{"formula": "Cs2LiInI6", "sg": "P4/mmm, tetragonal", "xc": "DFT (PBEsol)", "cell volume V (Z = 1) [Å³]": 409.8, "volume per atom [Å³]": 40.98}
{"formula": "Ni3Sn-type Mg3Cd", "xc": "DFT (PBEsol)", "volume of the unit cell (8 atoms) [Å³]": 169.1}
{"formula": "Li2ZrO3", "sg": "C2/m", "xc": "r2SCAN meta-GGA", "volume of the conventional unit cell (Z = 4) [Å³]": 247.2, "volume per atom [Å³]": 10.30}
{"formula": "SrAl2B2O7", "sg": "R32, rhombohedral", "xc": "PBE+D3(BJ)", "conventional cell volume (hexagonal axes) [Å³]": 510.5, "number of formula units Z": 3}
{"formula": "RuRhPt4Al6", "sg": "I4/mmm, tetragonal", "xc": "DFT (PBEsol)", "unit cell volume [Å³]": 334.9, "number of atoms in the cell": 24}
{"formula": "Cs2K4Mn2O7", "sg": "Pc", "xc": "PBE+U", "cell volume V (30 atoms) [Å³]": 637.2}
{"formula": "ZnRh2SnO6", "sg": "P2/c, monoclinic", "xc": "r2SCAN+rVV10", "unit cell volume [Å³]": 911.2, "number of atoms in the cell": 80, "volume per atom [Å³]": 11.39}
{"formula": "Zr3PtGa5", "sg": "P-62m, hexagonal", "xc": "r2SCAN meta-GGA", "conventional cell volume (9 atoms) [Å³]": 156.3}
{"formula": "EuHfSi2O7", "sg": "C2, monoclinic", "xc": "r2SCAN meta-GGA", "volume of the conventional unit cell (22 atoms) [Å³]": 280.7, "volume per atom [Å³]": 12.76}
{"formula": "Na2W2Mo2O13", "sg": "Fmm2, orthorhombic", "xc": "r2SCAN meta-GGA", "volume of the conventional unit cell [Å³]": 961.4, "number of formula units Z": 4}
{"formula": "Sc4O4I3Br", "sg": "Cm, monoclinic", "xc": "r2SCAN+D3(BJ)", "unit cell volume [Å³]": 519.4, "number of formula units Z": 2}
{"formula": "Ba3SnO4", "sg": "Pmm2", "xc": "DFT (PBEsol)", "conventional cell volume [Å³]": 153.3, "number of formula units Z": 1}
{"formula": "CsBa2Th2NbO9", "sg": "P-3m1", "xc": "HSE06 hybrid DFT", "unit-cell volume [Å³]": 256.4, "number of atoms in the cell": 15}
{"formula": "Sc2Mn3Ir", "sg": "R-3m, rhombohedral", "xc": "HSE06 hybrid DFT", "remark": "doubtful: it relaxed to a cell whose proportions differ from the given one's by over 8%", "cell volume V (hexagonal axes, Z = 3) [Å³]": 326.9}
{"formula": "Eu2OBr2", "sg": "Ibam, orthorhombic", "xc": "DFT (PBE)", "unit cell volume [Å³]": 538.2, "number of atoms in the cell": 20}
{"formula": "hexagonal Cs2NaFeF6", "sg": "R-3m", "xc": "r2SCAN meta-GGA", "cell volume (hexagonal axes) [Å³]": 1030, "number of formula units Z": 6}
{"formula": "GaB2P3", "sg": "P3m1, trigonal", "xc": "rMS-RPBEl", "unit cell volume (Z = 1) [Å³]": 86.64, "volume per atom [Å³]": 14.44}
{"formula": "InGa2AlO6", "sg": "Cm, monoclinic", "xc": "DFT (PBE)", "cell volume V [Å³]": 231.7, "number of formula units Z": 2}
{"formula": "K8Zn4Ge4O15(O2)", "sg": "P2_1, monoclinic", "xc": "r2SCAN meta-GGA", "cell volume V [Å³]": 993.3, "number of atoms in the cell": 66}
{"formula": "Pb3HgS4", "sg": "R-3m, rhombohedral", "xc": "DFT (PBEsol)", "volume of the unit cell (hexagonal axes) [Å³]": 582.1, "number of formula units Z": 3}
{"formula": "V2CoNi5", "sg": "I4/mmm, tetragonal", "xc": "SevenNet-l3i5 (machine-learned potential)", "volume of the conventional unit cell [Å³]": 179.1, "number of atoms in the cell": 16}
{"formula": "VW2MoSi8", "sg": "Pmmm", "xc": "r2SCAN+D3(BJ)", "unit cell volume (Z = 1) [Å³]": 155.8, "volume per atom [Å³]": 12.98}
{"formula": "NiSi", "sg": "Pmmn", "xc": "DFT (PBE)", "volume of the unit cell (Z = 2) [Å³]": 46.82}
{"formula": "CsAlMo2O8", "sg": "P-3m1, trigonal", "xc": "r2SCAN meta-GGA", "unit-cell volume (Z = 1) [Å³]": 217.6}